DFT results

At the HSE06 hybrid DFT level, Co2Cu2In2BiSb (space group P1) (P1 chemical order, 50% hetero-pairs) (remark: doubtful: it includes the strain energy of another functional's geometry) shows an E − E(Pm ordering) of -6.970 meV per atom.